Computed values

YbPb$_{3}$ (Pm-3m, no. 221); r2SCAN; formation energy: -0.41 eV/atom [experimental value: formation enthalpy = -35.37 kcal/mol (AuCu3 type, 298 K, DTA)]
VP$_{2}$S$_{6}$ (P1, no. 1); r2SCAN+rVV10; shear modulus: 17.3 GPa; Young's modulus: 42.3 GPa; Poisson ratio: 0.22; density: 2.66 g/cm³; hydrostatic bulk modulus: 21.2 GPa; universal anisotropy index: 3.3
Na3PtIn3O8 (R-3m); HSE06; calculated least direct gap: 3.53 eV
Zr$_{4}$Co$_{3}$Ge (Pm, no. 6); r2SCAN; nearest neighbours (Co–Ge): 2.58 Å; nearest neighbours (Zr–Co): 2.63 Å
PbSn(PO$_{4}$)$_{2}$ (P2$_{1}$/c, no. 14); r2SCAN; electronic permittivity: 3.25; ionic permittivity: 9.34; refractive index: 1.80; birefringence: 0.017; reflectance below the gap: 0.082; electronic polarisability: 16.3 Å³ per formula unit
TiMoRu$_{3}$Ni$_{3}$ (P4mm, no. 99); r2SCAN; resistivity from phonons at 300 K (in the basal plane): 22.69 μΩ cm; resistivity from phonons at 300 K (along c): 28.24 μΩ cm; electrons' mean free path at 300 K: 5.178 nm
AgCrTeO$_{6}$ (Cc, no. 9); r2SCAN; electrons per atom (filled shells, Ag 4d): 9.4; band centre from the valence band top (filled shells, Ag 4d): -2.68 eV; electrons per atom (filled shells, Cr 3d): 3.9; band centre from the valence band top (filled shells, Cr 3d): -2.94 eV; electrons per atom (filled shells, Te 5s): 0.7; band centre from the valence band top (filled shells, Te 5s): -10.03 eV
AmTa$_{4}$O$_{11}$ (P6$_{3}$22, no. 182); r2SCAN; states at Fermi level with spin-orbit coupling: 0.40 per eV per atom
bilayer Nb2CS2; r2SCAN+rVV10; normal stiffness: 64.8 GPa/nm; shear stiffness: 19.0 GPa/nm; gap between the layers' outermost nuclei: 3.000 Å
Cs$_{7}$Au$_{4}$F (C2/m, no. 12); r2SCAN; formation energy: -0.68 eV/atom
Ba$_{2}$AlRuO$_{6}$ (Fm-3m, no. 225); r2SCAN; electrons per atom (filled shells, O 2p): 5.1; band centre from the valence band top (filled shells, O 2p): -2.78 eV
Hf$_{2}$RhIrBi$_{2}$ (P-4m2, no. 115); r2SCAN with the gap of HSE06, with independent particles; film's extinction coefficient k at 365 nm: 2.55; film's refractive index n at 365 nm: 4.32
Bi$_{5}$Nb$_{3}$O$_{15}$ (Pnc2, no. 30); r2SCAN+rVV10; energy above hull: 14 meV/atom; cohesive energy: 5.42 eV/atom; density: 8.03 g/cm³; formation energy with spin-orbit coupling: -2.029 eV/atom
PrPmIn$_{2}$Te$_{4}$ (P2/m, no. 10); HSE06 (remark: 4f levels left out); calculated least direct gap: 0.28 eV
Bi$_{2}$Ti$_{4}$O$_{11}$ (bismuth tetratitanate) (C2/c, no. 15), vacant titanium site, 8f (0.15, 0.26, 0.02), growth conditions giving the lowest defect formation energy; r2SCAN with HSE06 band edges (remark: further charges may be stable); formation energy with Fermi level at valence band top (charge +2): 3.31 eV; formation energy with Fermi level at valence band top (charge +1): 4.13 eV; formation energy with Fermi level at valence band top (charge 0): 5.37 eV; formation energy with Fermi level at valence band top (charge -1): 6.74 eV; formation energy with Fermi level at valence band top (charge -2): 7.94 eV; formation energy with Fermi level at valence band top (charge -4): 10.04 eV
YSi/InAlP$_{2}$(001); r2SCAN; interface energy: -1.17 J/m²